First-principles data

Compound	Symmetry	Theory	Cell volume V [Å³]	Number of atoms in the cell
Hf6PdSb	Fm-3m, cubic	DFT-r2SCAN	656.6	32